Simulation summary

Formula & Space group & Functional & Result \\
\hline
Pb$_3$S$_2$Se & P-3m1 & PET-OMat-S (machine-learned potential) & volume of the unit cell (Z = 1) 168.1 Å³ \\
Nb$_4$Pd$_3$PtGe$_4$ & Pm & DFT-PBEsol & volume of the unit cell (Z = 1) 187.1 Å³ \\
SnGeSi4O12 & C2 & MACE-MPA-0 (machine-learned potential) & volume of the unit cell 431.7 Å³; number of formula units Z 2 \\
CoGa3 & P42/mnm & r2SCANh & volume of the unit cell (16 atoms) 241.6 Å³ \\
MgZnO$_2$ & Cmmm & PET-OMAD-S (machine-learned potential) & volume of the unit cell 198.2 Å³; number of formula units Z 4 \\
B2 NiTi & Pm-3m & MEAM (force field) & volume of the unit cell 26.98 Å³; number of formula units Z 1; volume per atom 13.49 Å³ \\
Sn$_2$W$_3$O$_8$ & R3m & HSEsol & volume of the unit cell (hexagonal axes, 39 atoms) 607.6 Å³; volume per atom 15.58 Å³ \\
La$_2$Ru$_4$ZnGe$_3$ & P-4m2 & HSEsol & volume of the unit cell (Z = 1) 179.8 Å³; volume per atom 17.98 Å³ \\
Y$_3$Pd$_2$Zn & P4/mmm & DFT-r2SCAN & volume of the unit cell 130.6 Å³; number of formula units Z 1 \\
BSi$_2$P & I-42d & DFT-HSE06 & volume of the unit cell 242.0 Å³; number of atoms in the cell 16 \\
Sc$_3$CoAl$_3$Ga$_2$ & P-62m & HSE12s & volume of the unit cell (9 atoms) 153.4 Å³; volume per atom 17.04 Å³ \\
MoSeTe & P-6m2 & r2SCAN+rVV10 & volume of the unit cell 138.1 Å³; number of atoms in the cell 6 \\
Sc$_2$AsP & I4$_1$/amd & DFT-r2SCAN & volume of the unit cell 314.7 Å³; number of formula units Z 4 \\
Na2HgSiTe4 & I-42m & DFT-HSE06 & volume of the unit cell 569.1 Å³; number of atoms in the cell 16 \\
LiBaBi & P-62m & DFT-r2SCAN & volume of the unit cell (9 atoms) 306.6 Å³ \\
HgGe$_5$Si$_2$SbAs & Imm2 & r2SCANh & volume of the unit cell 484.0 Å³; number of atoms in the cell 20 \\
BaSr$_5$Si$_2$O$_{10}$ & Fmm2 & DFT-r2SCAN & volume of the unit cell 1061 Å³; number of atoms in the cell 72 \\
Sb$_4$AlN$_5$ & R3m & PET-OMAD-S (machine-learned potential) & volume of the unit cell (hexagonal axes) 602.0 Å³; number of formula units Z 3 \\
Ta$_2$NbBr$_2$Cl$_5$ & C2/m & r2SCAN+rVV10 & volume of the unit cell 942.0 Å³; number of atoms in the cell 40 \\
Ba$_6$Mg$_6$As$_5$PH$_6$ & P31m & DFT-PBEsol & volume of the unit cell (24 atoms) 508.8 Å³; volume per atom 21.20 Å³ \\
Sr$_2$FePdO$_6$ & I4/m & DFT-r2SCAN & volume of the unit cell 234.8 Å³; number of atoms in the cell 20 \\
Ca$_2$PI & R-3m & DFT-HSE06 & volume of the unit cell (hexagonal axes) 357.8 Å³; number of formula units Z 3; volume per atom 29.82 Å³ \\
In$_2$BP$_2$As & Cm & DFT-r2SCAN & volume of the unit cell 252.0 Å³; number of formula units Z 2 \\
WRh$_3$ & P6$_3$/mmc & DFT-r2SCAN & volume of the unit cell (Z = 2) 112.3 Å³ \\